PET-OMat-S (machine-learned potential) predicts that Sr2UCdO6 in Fm-3m has a unit-cell volume of 640.7 Å³ and a number of formula units Z of 4.

r2SCAN gives NiCo₃ in P6₃/mmc a unit-cell volume (8 atoms) of 84.80 Å³.

PET-OMAD-S (machine-learned potential) gives TiHfCN in P4/mmm a unit-cell volume of 42.97 Å³ and a number of formula units Z of 1.

WC predicts that Ge in R-3m has a unit-cell volume (hexagonal axes) of 57.39 Å³ and a number of atoms in the cell of 3.

PBEsol gives ZnMg₅ in Amm2 a unit-cell volume of 248.5 Å³, a number of formula units Z of 2 and a volume per atom of 20.71 Å³.

HSE06 gives MoMg₃N₄ in I4̄3m a unit-cell volume (Z = 8) of 641.3 Å³.

r2SCAN gives TaMo5 in P4/mmm a unit-cell volume of 95.88 Å³ and a number of atoms in the cell of 6.

PBE+D3(BJ) gives NbS2 in P-3m1 a unit-cell volume (Z = 1) of 54.73 Å³ and a volume per atom of 18.24 Å³.

r²SCAN+rVV10 predicts that ScBi₃O₆ in R3̄ has a unit-cell volume (hexagonal axes, Z = 6) of 947.4 Å³.

r2SCAN predicts that RuPt7 in Fm-3m has a unit-cell volume (Z = 4) of 485.8 Å³ and a volume per atom of 15.18 Å³.

MACE-MPA-0+D3(BJ) (machine-learned potential) gives Sn₇ZnO₈ in I4mm a unit-cell volume of 566.5 Å³, a number of formula units Z of 2 and a volume per atom of 17.70 Å³.

r2SCAN gives U₃RaCs₄O₁₂ in Fmm2 a unit-cell volume (80 atoms) of 1687 Å³.

SevenNet-0 (machine-learned potential) predicts that CaPt3Ga2 in P6/mmm has a unit-cell volume (6 atoms) of 110.4 Å³.

r2SCAN predicts that NiCo₂ in C2/c has a unit-cell volume of 128.3 Å³ and a number of atoms in the cell of 12.

MACE-MPA-0 (machine-learned potential) gives Pd2AuCuSn4 in P312 a unit-cell volume (24 atoms) of 509.1 Å³.

r2SCAN predicts that Ba2TaMoN5 in Cmc21 has a unit-cell volume of 601.9 Å³ and a number of formula units Z of 4.

PBEsol predicts that WRu3N4 in Cmm2 has a unit-cell volume (Z = 2) of 180.5 Å³ and a volume per atom of 11.28 Å³.

PBEsol gives Ga₄SbP₃ in P6₃mc a unit-cell volume of 351.5 Å³, a number of formula units Z of 2 and a volume per atom of 21.97 Å³.

r²SCAN+rVV10 gives PtKCs in P6₃/mmc a unit-cell volume (6 atoms) of 195.2 Å³ and a volume per atom of 32.53 Å³.

HISS predicts that Mo7Ru in Im-3m has a unit-cell volume (Z = 2) of 241.0 Å³.

PBE predicts that PtLa in Fm3̄m has a unit-cell volume (Z = 4) of 218.7 Å³ and a volume per atom of 27.34 Å³.

PBEsol+D3(BJ) predicts that InAlN2 in I-42d has a unit-cell volume of 200.0 Å³ and a number of formula units Z of 4.

r2SCAN predicts that Hf2ZrTiN4 in Pmm2 has a unit-cell volume of 90.24 Å³ and a number of formula units Z of 1.

SevenNet-0 (machine-learned potential) predicts that LaAu6 in C2/c has a unit-cell volume (Z = 4) of 578.5 Å³.

r2SCAN predicts that FeCaLiN₂ in C2/m has a unit-cell volume of 274.0 Å³ and a number of atoms in the cell of 20.

SCAN+rVV10 predicts that Pt₃NiCa₂ in R3̄m has a unit-cell volume (hexagonal axes, 18 atoms) of 306.3 Å³.

r²SCAN+rVV10 gives HgI₄ in P4̄m2 a unit-cell volume (Z = 1) of 216.1 Å³.

MS2 gives Co₉WTaTi in P4mm a unit-cell volume of 135.5 Å³ and a number of atoms in the cell of 12.

r2SCAN predicts that Sr₃SbBO₃ in P6₃/mmc has a unit-cell volume (Z = 2) of 338.2 Å³ and a volume per atom of 21.14 Å³.

HSEsol gives RuCuBi2O6 in R3 (remark: not the ground state; doubtful) a unit-cell volume (hexagonal axes, 30 atoms) of 387.2 Å³.

PBEsol gives Nb3Au in Pm-3n a unit-cell volume of 139.4 Å³ and a number of atoms in the cell of 8.

r2SCAN predicts that Ru2PtAl3 in Cmmm has a unit-cell volume (Z = 2) of 161.7 Å³.